{"compound": "monoclinic rubidium ferrite (RbFeO2)", "space_group": "P2_1, monoclinic", "method": "r2SCAN+U", "magnetisation with spins free to turn [T]": 0.00, "net moment per magnetic atom with spins free to turn [μB]": 0.00}
{"compound": "Na6Mn3Si2O10", "space_group": "P1", "method": "r2SCAN+U", "magnetisation with spins free to turn [T]": 0.04, "net moment per magnetic atom with spins free to turn [μB]": 0.30}
{"compound": "orthorhombic Mn2PN3", "space_group": "Cmc2_1, orthorhombic", "method": "r²SCAN", "magnetisation with spins free to turn [T]": 0.00, "net moment per magnetic atom with spins free to turn [μB]": 0.00}